{"compound": "MgNiPt4Zn4", "space_group": "P-1", "method": "r2SCAN", "net magnetization [Bohr magnetons per atom]": 0.00}
{"compound": "rhombohedral Sc4NiZn2Ga", "space_group": "R-3m, rhombohedral", "method": "r2SCAN", "electronic DOS at the Fermi energy [per eV per atom]": 0.58}
{"compound": "tetragonal Pd6ZnSb", "space_group": "P4/mmm, tetragonal", "method": "r2SCAN", "Bader partial charge averaged over Pd sites [e]": -0.22, "Bader partial charge averaged over Zn sites [e]": 0.56, "Bader partial charge averaged over Sb sites [e]": 0.74}
{"compound": "orthorhombic Mg2PuN3", "space_group": "Pnma, orthorhombic", "method": "r2SCAN", "hull distance [meV atom⁻¹]": 0.0, "E_coh [eV atom⁻¹]": 4.65, "ρ [g cm⁻³]": 7.79, "energy of formation including the spin-orbit interaction [eV atom⁻¹]": -1.198}
{"compound": "(110)-oriented monoclinic Cu2Ga2Te3Se surface", "space_group": "C2, monoclinic", "system": "Se-terminated, with Ga beneath and, on the other side, Cu-terminated, with Te and Cu beneath", "method": "r2SCAN+rVV10", "average surface energy of the two slab faces [J/m^2]": 0.57, "mean tensile surface stress averaged over in-plane directions [N/m]": 0.1}
{"compound": "monoclinic HfZrTa4Mo2C6", "space_group": "Pm, monoclinic", "method": "r2SCAN", "unit cell dimension a [Å]": 5.416, "b [Å]": 3.126, "c [Å]": 10.44, "ρ [g cm⁻³]": 11.99, "nearest-neighbor distance averaged over all atoms [Å]": 2.197, "cell angle beta (conventional cell) [°]": 100.0}
{"compound": "orthorhombic Mo3Po2S4", "space_group": "Cmcm, orthorhombic", "method": "HSE06+D3", "calculated smallest direct band-gap energy E_g,dir [eV]": 1.64, "bandgap calculated with spin–orbit coupling (SOC) [eV]": 0.91, "ρ [g cm⁻³]": 7.87, "E_compound − E_competing phases [meV atom⁻¹]": 6}
{"compound": "orthorhombic Ti3ZrC4", "space_group": "Cmmm, orthorhombic", "method": "OFR2", "density of states N(E) averaged over approximately E_F ± 0.2 eV [states/eV per atom]": 0.147}
{"compound": "monoclinic Nb2Re2S7Te", "space_group": "Pm, monoclinic", "system": "[010] axis strained by +1.5%, remaining dimensions unchanged", "method": "rVV10", "calculated smallest direct gap [eV]": 0.921}
{"compound": "(100)-oriented tetragonal dichromium boride surface", "system": "5.1 Å thick film", "method": "PET-OMat-S (machine-learned potential)", "specific surface energy [J/m^2]": 4.07}
{"compound": "rhombohedral MoRu", "space_group": "R-3m, rhombohedral", "system": "keeping the MoAg lattice", "method": "r2SCAN+SOC", "density of states N(E) averaged over approximately E_F ± 0.2 eV [states/eV per atom]": 1.184}
{"compound": "tetragonal NaLi3SiO4", "space_group": "I4_1/a, tetragonal", "system": "Li_Si center", "method": "r2SCAN with HSE06 band edges", "number of unpaired electrons per defect of charge +2": 1, "number of unpaired electrons per defect of charge 0": 1, "number of unpaired electrons per defect of charge -1": 0.00, "number of unpaired electrons per defect of charge -2": 1, "number of unpaired electrons per defect of charge -3": 0.00}
{"compound": "cotunnite-type barium chlorobromide", "method": "a model fitted to full electron-phonon transport (PBEsol, on bands fitted to HSE06's)", "highest direction-averaged electron power factor (PF), modelled by a fit to full matrix elements [μW/(cm K²)]": 1.6}
{"compound": "hexagonal gadolinium disilicide", "method": "r2SCAN", "net magnetization [Bohr magnetons per atom]": 0.00}
{"compound": "TlMn2InBr8", "space_group": "C2/m", "method": "r2SCAN+U+rVV10", "Néel point [K]": 2.3, "magnetic transition temperature (MFA) [K]": 5.2, "Weiss temperature [K]": -11, "magnon bandwidth [meV]": 0.76, "largest spin-wave velocity [km/s]": 0.52}
{"compound": "orthorhombic molybdic anhydride (MoO3)", "space_group": "Cmcm, orthorhombic", "method": "r2SCAN", "highest infrared-active longitudinal optical mode frequency [cm⁻¹]": 996}